{"compound": "SnHfSe3S", "space_group": "P1", "method": "DFT-HSE06", "remark": "doubtful: it includes the strain energy of another functional's geometry", "energy of mixing ΔE_mix (reference states: HfSnS4 and HfSnSe4, both in space group Pc) [meV per atom]": 7.451}